r2SCAN+U gives Cs2MgVF6 (Fm-3m) a magnetisation of 0.23 T.
HSE06 gives LaGeSbO6 (No. 149) a computed least direct gap of 5.72 eV.
r2SCAN+rVV10 predicts that P63/mmc Ru(0001) on P6/mmm AlB2(0001) has a work of separation of 4.58 J/m², a shortest distance across of 2.40 Å and a contact potential of 0.724 eV.
r2SCAN+U+rVV10 predicts that Rb2CrI2Cl2 (No. 64) has a magnetic moment of 0.6 μB per atom.
r2SCAN predicts that the Ir-In-Sn compound Ir4InSn6 (No. 121) has an interband ε2 (3 eV) of 19 and an interband ε2 (5 eV) of 12.
r2SCAN predicts that the V-W compound V5W4 (No. 164) has a volume of 14 Å³ per atom.
r2SCAN predicts that the Ta-Nb-Au compound TaNbAu (No. 11) has a states at the Fermi level per eV per atom of its element (Ta 5d) of 0.65, a states at the Fermi level per eV per atom of its element (Nb 4d) of 0.92 and a states at the Fermi level per eV per atom of its element (Au 5d) of 0.17.
r2SCAN gives the La-Mg-Ga compound La2MgGa7 (No. 115) a plasma energy of 4.3 eV, a root mean square Fermi speed of 0.52 ×10⁶ m/s, a states of both spins at Fermi level of 0.53 per eV per atom, an electron phonon coupling lambda of 0.74, a transport electron phonon coupling of 0.75 and a phonon energy below which half of the transport coupling lies of 11 meV.
r2SCAN+U gives Rb2PbPu3O12 (P-1) a magnetic moment of 0.1 μB per atom.
r2SCAN gives the (101) face of calcium platinum copper silicide (CaPtCuSi2) (No. 119) (terminated by half a layer of Ca, with Pt beneath) a work function of 3.0 eV.
LDA gives B3N2As (No. 155) (remark: doubtful: it includes the strain energy of another functional's geometry) a formation energy of -0.6 eV per atom.
PBEsol predicts that Hf4Fe4Ir2Rh2AlIn3 (No. 42) has a density of states within about 0.4 eV of the Fermi level of 0.398 states/eV per atom.
r2SCAN gives praseodymium platinum silicide (Pr2Pt3Si5) (No. 72) a reflectance (450 nm) of 47 %, a reflectance (550 nm) of 46 %, a reflectance (633 nm) of 50 % and a reflectance (650 nm) of 50 %.
r2SCAN gives the Pt-Zn-Ga compound Pt6Zn3Ga (No. 11) a computed band gap with spin-orbit coupling of 0.00 eV.
r2SCAN + spin-orbit coupling gives the Ti-Cr-Pt compound TiCrPt6 (No. 123) a spin magnetisation of 0.32 T.
r2SCAN gives hexagonal MnNiGe (No. 194) an interband ε2 (0.5 eV) of 33, an interband ε2 (0.75 eV) of 33, an interband ε2 (1 eV) of 30, an interband ε2 (1.25 eV) of 23, an interband ε2 (1.5 eV) of 22 and an interband ε2 (2 eV) of 26.
r2SCAN predicts that hafnium tantalum tin carbide (HfTaSnC) (No. 164) has a states at the Fermi level of 0.32 per eV per atom.
r2SCAN predicts that the Nb-Ru-Zn compound Nb2RuZn3 (No. 194) has a width of hyperbolic range of 0.00 eV and a mean interband ε2 from 800 to 2500 nm of 58.
r2SCAN+rVV10 predicts that a-Al2O3–La2O3–SrO (70.9 mol% Al2O3, 10.9 mol% La2O3, 18.2 mol% SrO) (remark: a learned potential made the glass) has a harmonic heat capacity (100 K) of 0.214 J/(g K), a harmonic heat capacity (150 K) of 0.340 J/(g K), a harmonic heat capacity (200 K) of 0.445 J/(g K), a harmonic heat capacity (250 K) of 0.531 J/(g K), a harmonic heat capacity (300 K) of 0.597 J/(g K) and a harmonic heat capacity (400 K) of 0.689 J/(g K).
PET-OMAD-S (machine-learned potential) gives the K-Sr-Bi compound KSrBi (No. 129) a bulk modulus of 14 GPa.
r2SCAN predicts that lead magnesium oxide (Pb2MgO5) (No. 63) has an energy above hull of 48 meV/atom, a cohesive energy of 4.13 eV/atom, a density of 7.40 g/cm³ and a formation energy with spin-orbit coupling of -1.372 eV/atom.
r2SCAN+rVV10 predicts that actinium iridium selenide (Ac4Ir2Se) (No. 166) has an electrons per atom (filled shells, Se 4p) of 4.5 and a band centre from the Fermi level (filled shells, Se 4p) of -3.53 eV.
r2SCAN gives strontium nickel arsenide (Sr3Ni4As4) (No. 71) an electrons per atom (filled shells, Ni 3d) of 9.0, a band centre from the Fermi level (filled shells, Ni 3d) of -1.66 eV, an electrons per atom (filled shells, As 4s) of 1.7, a band centre from the Fermi level (filled shells, As 4s) of -11.34 eV, an electrons per atom (filled shells, As 4p) of 4.2 and a band centre from the Fermi level (filled shells, As 4p) of -3.44 eV.
r2SCAN with HSE06 band edges predicts that the MoNi3/4H-SiC(000-1) interface (remark: this method failed its lab check) has an electron barrier of 1.41 eV and a hole barrier of 1.72 eV.